Simulation summary

Fe8YZr3 in R3m by r²SCAN -> plasma frequency 3.12 eV, rms electron group velocity at EF 3.33 ×10⁵ m/s, figure of merit ρ0λ 17.6 ×10⁻¹⁶ Ω m², ħω_p,min 3.06 eV, largest principal value of ωp 3.14 eV, ρλ product along the best axis 17.3 ×10⁻¹⁶ Ω m²
TiPt5Ga in P4/mmm by r²SCAN -> plasma frequency 4.08 eV, rms electron group velocity at EF 5.31 ×10⁵ m/s, figure of merit ρ0λ 18.9 ×10⁻¹⁶ Ω m², ħω_p,min 3.02 eV, largest principal value of ωp 4.51 eV, ρλ product along the best axis 15.6 ×10⁻¹⁶ Ω m²
Au6Ba2GaZn in R-3m by r²SCAN -> plasma frequency 3.90 eV, rms electron group velocity at EF 6.24 ×10⁵ m/s, figure of merit ρ0λ 21.4 ×10⁻¹⁶ Ω m², ħω_p,min 3.33 eV, largest principal value of ωp 4.15 eV, ρλ product along the best axis 19.0 ×10⁻¹⁶ Ω m²
Mn5RuV4 in P4/mmm by r²SCAN -> plasma frequency 3.50 eV, rms electron group velocity at EF 3.01 ×10⁵ m/s, figure of merit ρ0λ 14.5 ×10⁻¹⁶ Ω m², ħω_p,min 2.87 eV, largest principal value of ωp 3.78 eV, ρλ product along the best axis 12.6 ×10⁻¹⁶ Ω m²